First-principles data

r²SCAN gives a neutral Co-on-Y antisite in YCoBN (P4/nmm) (32-atom cell) a near-Fermi-level density of states (DOS, window half-width ≈ 0.4 eV) of 0.351 states/eV per atom, an electron spin polarization in an energy window around E_F of -39.33 %, a total spin moment m_s of the cell of 4.034 Bohr magnetons and a maximum local spin moment of 2.186 Bohr magnetons.
r²SCAN with hybrid band edges predicts that 4H-SiC covered by amorphous LuN0.27O1.09 (remark: a learned potential made the glass) has an E_v(4H-SiC) - E_v(LuN0.27O1.09) of 0.97 eV.